| crystal | symmetry | functional | cell volume V [Å³] | number of formula units Z |
|---|---|---|---|---|
| CaZnO2 | I41/amd, no. 141 | SevenNet-0 (machine-learned potential) | 194.5 | 4 |